Calculated properties

[r2SCAN meta-GGA] TaLaF₈ (space group P-4): cell volume = 122.6 Å³, number of formula units Z = 1
[MACE-MPA-0+D3(BJ) (machine-learned potential)] ZnSnCd₂O₄ (space group Pm): cell volume V = 120.1 Å³, number of atoms in the cell = 8
[r2SCAN meta-GGA] InNi₅La (space group P6₃/mmc): volume of the conventional unit cell = 415.2 Å³, number of formula units Z = 4
[r2SCAN meta-GGA] RhTi₂B₂ (space group P4/mbm): unit cell volume (10 atoms) = 110.0 Å³
[HSE03] B2 LaIn: unit-cell volume (Z = 1) = 61.46 Å³
[MACE-MPA-0 (machine-learned potential)] Sr2CdO3 (space group Immm): unit-cell volume (Z = 2) = 202.8 Å³, volume per atom = 16.90 Å³
[PBEsol+D3] AlGaCu₂O₄ (space group P-3m1): unit cell volume = 82.83 Å³, number of formula units Z = 1
[GGA-PBEsol] In₄P₃As (space group Pmm2): volume of the unit cell = 208.4 Å³, number of formula units Z = 1, volume per atom = 26.05 Å³
[r2SCAN meta-GGA] NaSbN2 (space group R-3m): cell volume V (hexagonal axes, 12 atoms) = 149.8 Å³
[r2SCAN+rVV10] PdRhTe2I2 (space group C2/m): cell volume V = 701.5 Å³, number of atoms in the cell = 24
[r2SCAN meta-GGA] ZnCaO₂ (space group P3₁21): unit cell volume (Z = 3) = 164.9 Å³
[r2SCAN meta-GGA] Bi₂Ag₃CuO₆ (space group Pc): cell volume = 354.5 Å³, number of atoms in the cell = 24, volume per atom = 14.77 Å³
[r2SCAN meta-GGA] PZT 50/50 (space group Pmm2): unit-cell volume (10 atoms) = 138.4 Å³
[r2SCAN+rVV10] CaGeTe₂ (space group P4/mmm): volume of the unit cell (Z = 1) = 117.5 Å³, volume per atom = 29.37 Å³
[SCAN] K3SF (space group Pm-3m): cell volume (Z = 1) = 124.2 Å³
[GGA-PBE] MoVCrO₇ (space group P-1): unit cell volume = 285.0 Å³, number of formula units Z = 2